Calculated properties

Task: estimate the r2SCAN+rVV10 result for BiGa3O6 (P-3) (no spin).
Answer: formation energy per atom -1.89 eV per atom

Q: What does LDA (VWN) give for hexagonal hafnium diselenide (HfSe2) (No. 194) (remark: doubtful: it includes the strain energy of another functional's geometry)?
A: The E − E(Pnma) is 19.52 meV/atom.

Q: What does r2SCAN+rVV10 give for full-Heusler MnCo2Sb?
A: The magnetic moment is 1.50 Bohr magnetons per atom.

Q: What does r2SCAN+rVV10 give for tetragonal Bi2InAg (No. 123)?
A: The Ag 4d projected DOS at the Fermi level (states/eV per Ag atom) is 0.055, the In 5s projected DOS at the Fermi level (states/eV per In atom) is 0.13, the In 5p projected DOS at the Fermi level (states/eV per In atom) is 0.19, the Bi 6s projected DOS at the Fermi level (states/eV per Bi atom) is 0.030 and the Bi 6p projected DOS at the Fermi level (states/eV per Bi atom) is 0.50.

Task: estimate the DFT-r2SCAN result for tetragonal Pt8Si (No. 139).
Answer: mean atomic volume 14.9 A^3/atom

Q: What does MS1 give for trigonal Al5InN4P2 (No. 156) (on the lattice of GaAl5N4P2)?
A: The density of electronic states g(E) within roughly 0.4 eV on either side of the Fermi level is 0.110 states/eV per atom.

Task: estimate the r2SCAN+rVV10 shifted to the HSE06 gap result for K2LaSmS4 (P2/m).
Answer: refractive index in the long-wavelength limit 2.16, high-frequency dielectric constant 4.65, real part of the complex refractive index at 589 nm 2.26, optical anisotropy Δn in the long-wavelength limit 0.116, birefringence (λ = 589 nm) 0.146 and Abbe number 14

Q: What does DFT-HSE06 give for monoclinic NpU2Tl3Te6 (No. 12)?
A: The theoretical energy band gap is 1.00 eV.